crystal; symmetry; system; functional; mean electron effective mass [electron masses]; expt.
zinc-blende CdS; F-43m; +2.4% biaxial strain in the (001) plane; PBEsol; 0.11; unstrained CdS (phase not stated): electron mass 0.21 m_e (averaged effective mass)